Computed values

With r²SCAN, we obtain for HfTi2Pt4Sb4 (space group I-42m) (at 300 K) a 100 × F$_{cubic}$/F$_{harmonic}$ at classical thermal displacements of 15, a 100 × τ$_{4ph}$⁻¹/τ$_{total}$⁻¹ for heat-carrying modes of 3 and a coherence contribution to lattice thermal conductivity in percent of 1.
With r2SCAN+U, we obtain for Co1 O4 Sb2 (space group No. 84) (T/K = 600) a 100 × F$_{cubic}$/F$_{harmonic}$ at classical thermal displacements of 23, a 100 × τ$_{4ph}$⁻¹/τ$_{total}$⁻¹ for heat-carrying modes of 33 and a coherence contribution to lattice thermal conductivity in percent of 35.
With r2SCAN+rVV10, we obtain for Ta2Sb2S7 (space group Imm2) (at 600 K) a 100 × F$_{cubic}$/F$_{harmonic}$ at classical thermal displacements of 21, a 100 × τ$_{4ph}$⁻¹/τ$_{total}$⁻¹ for heat-carrying modes of 20 and a coherence contribution to lattice thermal conductivity in percent of 11.
With r²SCAN, we obtain for ZrGe2O6 (space group P-31m) (at 300 K) a 100 × F$_{cubic}$/F$_{harmonic}$ at classical thermal displacements of 12, a 100 × τ$_{4ph}$⁻¹/τ$_{total}$⁻¹ for heat-carrying modes of 2 and a coherence contribution to lattice thermal conductivity in percent of 3.
Calculations on As1 P1 Sn1 Zn1 (space group No. 9) (T/K = 300) with r²SCAN yield a 100 × F$_{cubic}$/F$_{harmonic}$ at classical thermal displacements of 17, a 100 × τ$_{4ph}$⁻¹/τ$_{total}$⁻¹ for heat-carrying modes of 9 and a coherence contribution to lattice thermal conductivity in percent of 0.00.
With r²SCAN, we obtain for γ′-Cu$_3$Al (T/K = 600) a 100 × F$_{cubic}$/F$_{harmonic}$ at classical thermal displacements of 27, a 100 × τ$_{4ph}$⁻¹/τ$_{total}$⁻¹ for heat-carrying modes of 16 and a coherence contribution to lattice thermal conductivity in percent of 9.
Calculations on Co1 O14 S2 Te2 Y2 (space group No. 2) (T/K = 300) with r2SCAN+U yield a 100 × F$_{cubic}$/F$_{harmonic}$ at classical thermal displacements of 14.
With r²SCAN, we obtain for alumotantite (AlTaO$_4$) (T/K = 600) a 100 × F$_{cubic}$/F$_{harmonic}$ at classical thermal displacements of 18, a 100 × τ$_{4ph}$⁻¹/τ$_{total}$⁻¹ for heat-carrying modes of 8 and a coherence contribution to lattice thermal conductivity in percent of 18.
With r2SCAN+rVV10, we obtain for Au1 Cu1 In2 Te4 (space group No. 82) (T/K = 300) a 100 × F$_{cubic}$/F$_{harmonic}$ at classical thermal displacements of 23, a 100 × τ$_{4ph}$⁻¹/τ$_{total}$⁻¹ for heat-carrying modes of 31 and a coherence contribution to lattice thermal conductivity in percent of 10.
With r²SCAN, we obtain for Ca2 I1 N1 (space group No. 194) (T/K = 300) a 100 × F$_{cubic}$/F$_{harmonic}$ at classical thermal displacements of 16, a 100 × τ$_{4ph}$⁻¹/τ$_{total}$⁻¹ for heat-carrying modes of 8 and a coherence contribution to lattice thermal conductivity in percent of 3.
Calculations on Bi1 Ca2 O6 Ta1 (space group No. 36) (T/K = 300) with r²SCAN yield a 100 × F$_{cubic}$/F$_{harmonic}$ at classical thermal displacements of 16, a 100 × τ$_{4ph}$⁻¹/τ$_{total}$⁻¹ for heat-carrying modes of 21 and a coherence contribution to lattice thermal conductivity in percent of 38.
Calculations on Cu1 Mg1 O2 (space group No. 141) (T/K = 600) with r²SCAN yield a 100 × F$_{cubic}$/F$_{harmonic}$ at classical thermal displacements of 24, a 100 × τ$_{4ph}$⁻¹/τ$_{total}$⁻¹ for heat-carrying modes of 10 and a coherence contribution to lattice thermal conductivity in percent of 12.
Calculations on Ru2HfSi (space group Fm-3m) (at 300 K) with r²SCAN yield a 100 × F$_{cubic}$/F$_{harmonic}$ at classical thermal displacements of 10, a 100 × τ$_{4ph}$⁻¹/τ$_{total}$⁻¹ for heat-carrying modes of 4 and a coherence contribution to lattice thermal conductivity in percent of 1.
Calculations on NiC2O4 (space group P21/c) (at 600 K) with r2SCAN+U yield a 100 × F$_{cubic}$/F$_{harmonic}$ at classical thermal displacements of 17, a 100 × τ$_{4ph}$⁻¹/τ$_{total}$⁻¹ for heat-carrying modes of 20 and a coherence contribution to lattice thermal conductivity in percent of 12.
With r²SCAN, we obtain for Cu2 Hg1 S1 Se3 Sn1 (space group No. 8) (T/K = 300) a 100 × F$_{cubic}$/F$_{harmonic}$ at classical thermal displacements of 25, a 100 × τ$_{4ph}$⁻¹/τ$_{total}$⁻¹ for heat-carrying modes of 28 and a coherence contribution to lattice thermal conductivity in percent of 5.
With r²SCAN, we obtain for diopside (CaMgSi$_2$O$_6$) (T/K = 300) a 100 × F$_{cubic}$/F$_{harmonic}$ at classical thermal displacements of 14, a 100 × τ$_{4ph}$⁻¹/τ$_{total}$⁻¹ for heat-carrying modes of 9 and a coherence contribution to lattice thermal conductivity in percent of 7.
With r2SCAN+rVV10, we obtain for Ca1 Se4 Y2 (space group No. 74) (T/K = 600) a 100 × F$_{cubic}$/F$_{harmonic}$ at classical thermal displacements of 26, a 100 × τ$_{4ph}$⁻¹/τ$_{total}$⁻¹ for heat-carrying modes of 10 and a coherence contribution to lattice thermal conductivity in percent of 10.
With r2SCAN+U, we obtain for FeGeO$_3$ clinopyroxene (space group No. 15) (T/K = 300) a 100 × F$_{cubic}$/F$_{harmonic}$ at classical thermal displacements of 15, a 100 × τ$_{4ph}$⁻¹/τ$_{total}$⁻¹ for heat-carrying modes of 4 and a coherence contribution to lattice thermal conductivity in percent of 6.
Calculations on ordered Ba$_{0.5}$Sr$_{1.5}$Ge (space group No. 26) (T/K = 300) with r²SCAN yield a 100 × F$_{cubic}$/F$_{harmonic}$ at classical thermal displacements of 19, a 100 × τ$_{4ph}$⁻¹/τ$_{total}$⁻¹ for heat-carrying modes of 12 and a coherence contribution to lattice thermal conductivity in percent of 22.
Calculations on F1 La1 Se1 (space group No. 62) (T/K = 300) with r2SCAN+rVV10 yield a 100 × F$_{cubic}$/F$_{harmonic}$ at classical thermal displacements of 19, a 100 × τ$_{4ph}$⁻¹/τ$_{total}$⁻¹ for heat-carrying modes of 17 and a coherence contribution to lattice thermal conductivity in percent of 6.
Calculations on Zr2Ni2AlSb (space group I-42d) (at 600 K) with r²SCAN yield a 100 × F$_{cubic}$/F$_{harmonic}$ at classical thermal displacements of 17, a 100 × τ$_{4ph}$⁻¹/τ$_{total}$⁻¹ for heat-carrying modes of 6 and a coherence contribution to lattice thermal conductivity in percent of 5.
With r²SCAN, we obtain for kusachiite (Bi$_2$CuO$_4$) (T/K = 600) a 100 × F$_{cubic}$/F$_{harmonic}$ at classical thermal displacements of 24, a 100 × τ$_{4ph}$⁻¹/τ$_{total}$⁻¹ for heat-carrying modes of 13 and a coherence contribution to lattice thermal conductivity in percent of 19.
With r²SCAN, we obtain for Ba1 Mg1 O7 Si2 Sr1 (space group No. 4) (T/K = 600) a 100 × F$_{cubic}$/F$_{harmonic}$ at classical thermal displacements of 21, a 100 × τ$_{4ph}$⁻¹/τ$_{total}$⁻¹ for heat-carrying modes of 14 and a coherence contribution to lattice thermal conductivity in percent of 37.
Calculations on Hf1 O6 Si2 (space group No. 15) (T/K = 300) with r²SCAN yield a 100 × F$_{cubic}$/F$_{harmonic}$ at classical thermal displacements of 12, a 100 × τ$_{4ph}$⁻¹/τ$_{total}$⁻¹ for heat-carrying modes of 13 and a coherence contribution to lattice thermal conductivity in percent of 3.
With r²SCAN, we obtain for Cl1 O4 Pr1 S1 (space group No. 14) (T/K = 300) a 100 × F$_{cubic}$/F$_{harmonic}$ at classical thermal displacements of 13.
Calculations on SrRuIrO6 (space group P312) (at 600 K) with r²SCAN yield a 100 × F$_{cubic}$/F$_{harmonic}$ at classical thermal displacements of 25, a 100 × τ$_{4ph}$⁻¹/τ$_{total}$⁻¹ for heat-carrying modes of 10 and a coherence contribution to lattice thermal conductivity in percent of 11.
Calculations on Ba1 S4 Sc2 (space group No. 63) (T/K = 600) with r²SCAN yield a 100 × F$_{cubic}$/F$_{harmonic}$ at classical thermal displacements of 25, a 100 × τ$_{4ph}$⁻¹/τ$_{total}$⁻¹ for heat-carrying modes of 13 and a coherence contribution to lattice thermal conductivity in percent of 20.
With r2SCAN+U, we obtain for CdMn2O4 (space group I41/amd) (at 300 K) a 100 × F$_{cubic}$/F$_{harmonic}$ at classical thermal displacements of 17, a 100 × τ$_{4ph}$⁻¹/τ$_{total}$⁻¹ for heat-carrying modes of 6 and a coherence contribution to lattice thermal conductivity in percent of 6.
With r²SCAN, we obtain for Bi1 Mg2 O6 Y1 (space group No. 146) (T/K = 300) a 100 × F$_{cubic}$/F$_{harmonic}$ at classical thermal displacements of 15, a 100 × τ$_{4ph}$⁻¹/τ$_{total}$⁻¹ for heat-carrying modes of 3 and a coherence contribution to lattice thermal conductivity in percent of 3.
With r²SCAN, we obtain for O6 Ru1 Sr1 V1 (space group No. 143) (T/K = 600) a 100 × F$_{cubic}$/F$_{harmonic}$ at classical thermal displacements of 22, a 100 × τ$_{4ph}$⁻¹/τ$_{total}$⁻¹ for heat-carrying modes of 13 and a coherence contribution to lattice thermal conductivity in percent of 24.
Calculations on Ta$_3$AlC$_2$ MAX phase (T/K = 600) with r²SCAN yield a 100 × F$_{cubic}$/F$_{harmonic}$ at classical thermal displacements of 17, a 100 × τ$_{4ph}$⁻¹/τ$_{total}$⁻¹ for heat-carrying modes of 15 and a coherence contribution to lattice thermal conductivity in percent of 1.
Calculations on In1 Nb1 O4 (space group No. 12) (T/K = 600) with r²SCAN yield a 100 × F$_{cubic}$/F$_{harmonic}$ at classical thermal displacements of 20, a 100 × τ$_{4ph}$⁻¹/τ$_{total}$⁻¹ for heat-carrying modes of 14 and a coherence contribution to lattice thermal conductivity in percent of 18.